When MgZnO<sub>2</sub> in R-3m, No. 166 is calculated with r2SCAN, the elastic shear modulus is 92.3 GPa, the Young's modulus E is 236 GPa, the transverse contraction ratio is 0.28, the density is 5.31 g/cm³, the modulus of hydrostatic compression is 179 GPa and the universal elastic anisotropy index is 0.66.
When Fe8Co7Ni in Pm-3m is calculated with r2SCAN, the formation enthalpy is -0.19 eV atom⁻¹.
When ThSi2-type YSi<sub>2</sub> in I4<sub>1</sub>/amd, No. 141 ((001) biaxial strain, ε = +2.4%) is calculated with r2SCAN, the lattice strain perpendicular to the (001) planes is -4.232 %.
We ran r2SCAN on BaRhO<sub>3</sub> in R-3m, No. 166 and found that its magnetic ordering (Curie) temperature is 263 K, its T<sub>MF</sub> is 651 K, its Weiss constant θ is 627 K and its energy span of the magnon dispersion is 820 meV.
We ran r²SCAN+rVV10 on Ca<sub>3</sub>Th<sub>2</sub>PuP<sub>6</sub> in C2/m, No. 12 and found that its abs(m<sub>spin</sub>) on Pu (SOC) is 4.04 μB.
When CuFe<sub>5</sub>O<sub>8</sub> in F-43m, No. 216 is calculated with r²SCAN+U, the pressure coefficient of the band gap dE_g/dP is -4.8 meV/GPa, the theoretical volume deformation potential of the band gap a<sub>V</sub> is 0.88 eV, the theoretical change in the smallest direct energy gap per unit volumetric strain is 0.88 eV, the logarithmic derivative of the magnetic moment with respect to volume is 0.07 and the modulus of hydrostatic compression is 183 GPa.
When B2 Cu1 O4 in I-42d, no. 122 (double counting: following, bands: r2scan, kelvin: 600) is calculated with r²SCAN+DMFT at 600 K, the spectral weight on magnetic ions normalised to the total at the poorer edge of the DMFT energy gap, assigned 0 if there is no gap or a broad band sets it is 41 %.
When InAl<sub>2</sub>C in P6<sub>3</sub>/mmc, No. 194 is calculated with PBEsol (remark: without LO-TO splitting), the highest Γ-point phonon frequency is 567 cm-1.
When NH4AlBr4 in I41/a is calculated with r²SCAN+rVV10, the electron effective mass m<sub>n</sub>* (density of states) is 0.37 m₀, the effective DOS N<sub>c</sub> (T = 300 K) is 5.7e+18 per cm³, the energy offset of the second conduction band from the first is 1.62 eV, the m<sub>h</sub> is 4.9 m₀, the valence band DOS mass is 9.4 m₀ and the N<sub>v</sub> at 300 K is 7.2e+20 per cm³.
When negative charge carriers (e⁻) in tetragonal AgTmTe2 is calculated with r²SCAN with spin–orbit coupling (remark: The undoped crystal's own electrons and holes change the coefficient by 10 μV/K or more up to 10¹⁸ per cm³ at 900 K, and the second set's often at heavier doping and lower temperature too. Those values hang on the gap, and on giving electrons and holes the same relaxation time. r2SCAN usually makes a gap too narrow. In the DFT code and without spin-orbit coupling, HSE06 gives these bands a gap of 1.40 eV), the (S²σ/τ)_max at T = 300 K is 8.6 ×10¹⁰ W/(m K² s), the (S²σ/τ)_max at T = 600 K is 34 ×10¹⁰ W/(m K² s) and the (S²σ/τ)_max at T = 900 K is 65 ×10¹⁰ W/(m K² s).
We ran r²SCAN+rVV10 on LiZn<sub>3</sub>Sc<sub>2</sub>S<sub>6</sub> in P3m1, No. 156 and found that its V/N is 18.6 A^3/atom.
When interstitial H in NaPrO2 in I41/amd is calculated with HSE06 (remark: 4f levels left out), the (+/−) charge transition level above the VBM is 3.58 eV and the (+/−) charge transition level below the CBM is 1.15 eV.